hexagonal GeLa2Pd2Sb (space group P-6m2, no. 187) by r2SCAN -> compression modulus 87 GPa